DFT results

Within r2SCAN+rVV10, C$_{6}$H$_{4}$Ag$_{2}$N$_{8}$ (Pna2$_{1}$) is found to have a unit cell volume (80 atoms) of 878.4 Å³.

In2SnTe2S3 (P1) was studied in r²SCAN, where its unit cell volume equals 283.8 Å³, its number of atoms in the cell equals 8 and its volume per atom equals 35.48 Å³.

Within r2SCAN+rVV10, C10H12AgN5O3 (C2/c, monoclinic) is found to have a unit cell volume of 1226 Å³ and a number of atoms in the cell of 124.

intermetallic Pt$_{5}$Ni$_{4}$Ag (P4/mmm) was studied in PET-OMat-S (machine-learned potential), where its unit cell volume (10 atoms) equals 139.6 Å³.

Within r²SCAN, cesium copper fluoride (CsCuF$_{3}$) (I4/mcm) is found to have a unit cell volume of 325.8 Å³ and a number of formula units Z of 4.

calcium palladium oxide (Ca$_{2}$Pd$_{3}$O$_{8}$) (R$\bar{3}$m) was studied in r²SCAN, where its unit cell volume (hexagonal axes, 39 atoms) equals 501.5 Å³.

Within r²SCAN, intermetallic Ti$_{5}$Ga$_{2}$ (C2/m) is found to have a unit cell volume of 227.2 Å³, a number of atoms in the cell of 14 and a volume per atom of 16.23 Å³.

intermetallic Ti$_{5}$Fe (P4/mmm) was studied in r²SCAN, where its unit cell volume (Z = 1) equals 94.36 Å³.